## Ti5WGa4 in P4/mmm
DFT-r2SCAN results
energy above the convex hull: 74 meV per atom
energy of cohesion: 4.67 eV per atom
Fermi-level density of states: 0.38 per eV per atom
bare electronic specific heat coefficient γ: 9.0 mJ/(mol K²)
calculated density: 7.42 g/cm^3
spin-orbit-corrected formation energy per atom: -0.390 eV per atom

## Hf2Rh5Ir in Pbam
DFT-r2SCAN results
energy above the convex hull: 0.0 meV per atom
energy of cohesion: 6.67 eV per atom
Fermi-level density of states: 0.78 per eV per atom
bare electronic specific heat coefficient γ: 14.64 mJ/(mol K²)
calculated density: 14.66 g/cm^3
spin-orbit-corrected formation energy per atom: -0.795 eV per atom

## Pd2Cu8Zn in P-1
DFT-r2SCAN results
energy above the convex hull: 54 meV per atom
energy of cohesion: 3.81 eV per atom
Fermi-level density of states: 0.30 per eV per atom
bare electronic specific heat coefficient γ: 7.8 mJ/(mol K²)
calculated density: 9.66 g/cm^3

## Ca3Pd4In7 in C2/m
DFT-r2SCAN results
energy above the convex hull: 44 meV per atom
energy of cohesion: 3.47 eV per atom
Fermi-level density of states: 0.36 per eV per atom
bare electronic specific heat coefficient γ: 11.9 mJ/(mol K²)
calculated density: 7.12 g/cm^3